Calculated properties

With SevenNet-l3i5+D3(BJ) (machine-learned potential), we obtain for SnPbO$_2$ (P4mm) a cell volume of 74.18 Å³ and a number of formula units Z of 1.
Calculations on Pt3Pd (Cmmm) with r2SCAN-L yield a cell volume (Z = 2) of 124.4 Å³.
Calculations on CsTe (Pbam) with PBEsol yield a cell volume of 341.8 Å³, a number of atoms in the cell of 8 and a volume per atom of 42.72 Å³.
With vdW-DF, we obtain for ZnRuLa$_4$ (Cmmm) a cell volume (Z = 2) of 445.0 Å³.
Calculations on ReMoW$_2$Te$_8$ (Pm) with PBE+D3(BJ) yield a cell volume (Z = 1) of 295.2 Å³.
Calculations on CrCo$_2$Br$_6$ (Pnnm) with r2SCAN+U yield a cell volume of 463.0 Å³, a number of atoms in the cell of 18 and a volume per atom of 25.72 Å³.
With r2SCAN+rVV10, we obtain for La4IrPTe2 (P2/m) a cell volume of 244.5 Å³, a number of formula units Z of 1 and a volume per atom of 30.56 Å³.
Calculations on MgCd3S4 (R3m) with r2SCAN yield a cell volume (hexagonal axes) of 592.9 Å³ and a number of formula units Z of 3.
With PBEsol, we obtain for Hg$_3$SeTe$_2$ (P3m1) a cell volume (6 atoms) of 196.0 Å³.
With PBEsol, we obtain for SrCaPb2Se4 (Imma) a cell volume of 904.7 Å³ and a number of atoms in the cell of 32.
With SevenNet-l3i5 (machine-learned potential), we obtain for ScYSb (P4/nmm) a cell volume (6 atoms) of 155.5 Å³.
With optB88-vdW, we obtain for ZnHg$_2$Cd$_2$Se$_5$ (R3m) a cell volume (hexagonal axes, 30 atoms) of 876.4 Å³.
With r2SCAN+rVV10, we obtain for YBaNO (Pca2$_1$) a cell volume of 330.7 Å³ and a number of atoms in the cell of 16.
With r2SCAN+rVV10, we obtain for Nb3TeI7 (P3m1) a cell volume of 354.0 Å³, a number of atoms in the cell of 11 and a volume per atom of 32.18 Å³.
Calculations on Sn$_2$PtNi (P$\bar{3}$m1) with r2SCAN yield a cell volume of 74.48 Å³ and a number of atoms in the cell of 4.
With HSE06, we obtain for Co$_4$Ru$_2$Ni$_2$Si$_3$Ge (Pm) (remark: doubtful) a cell volume of 142.1 Å³, a number of atoms in the cell of 12 and a volume per atom of 11.84 Å³.
With r2SCAN, we obtain for InTe$_2$O$_5$F (C222$_1$) a cell volume of 1063 Å³, a number of formula units Z of 8 and a volume per atom of 14.77 Å³.
Calculations on InPtPd2 (P4/mmm) with optB88-vdW yield a cell volume (4 atoms) of 66.57 Å³.
With r2SCAN, we obtain for ordered SiSe$_{1.5}$S$_{0.5}$ (Fmm2) (remark: doubtful: it relaxed to a cell whose proportions differ from the given one's by over 8%) a cell volume (24 atoms) of 547.2 Å³.
With AM05, we obtain for Sn$_2$CdPbSe$_4$ (I4/mmm) a cell volume (16 atoms) of 425.3 Å³.
Calculations on Cu2In3Bi (Fmm2) with PET-OMat-S (machine-learned potential) yield a cell volume of 517.6 Å³, a number of formula units Z of 4 and a volume per atom of 21.57 Å³.
Calculations on MgNaCsSe$_2$ (I$\bar{4}$m2) with LDA yield a cell volume of 282.1 Å³ and a number of atoms in the cell of 10.
Calculations on chalcopyrite GaAgSe$_2$ with HSE06 yield a cell volume (Z = 4) of 402.1 Å³.
With r2SCAN, we obtain for TiW$_2$ (Cmcm) a cell volume of 190.9 Å³ and a number of atoms in the cell of 12.